First-principles data

| formula | space group | case | functional | result |
|---|---|---|---|---|
| Mg₄In₇Sn | P1̄ | - | r2SCAN meta-GGA | electric field gradient V_zz at Sn 9.53 ×10²¹ V/m²; asymmetry parameter of the electric field gradient at Sn 0.03 |
| PtGeSe₄ | C2/m | - | r2SCAN+rVV10 | E above hull 0.0 meV per atom; cohesive energy E_c 3.87 eV/atom; density ρ 7.26 g/cm^3; formation energy per atom including spin-orbit coupling -0.370 eV/atom |
| ScMnNiRh | Pmmm | - | revTPSS | total magnetic moment per atom 1.1 Bohr magnetons per atom |
| rhombohedral Sb₂Te₃ | R3̄m | based on the r²SCAN-rVV10 crystal structure | DD-r2SCANH | theoretical minimum direct band gap 0.37 eV |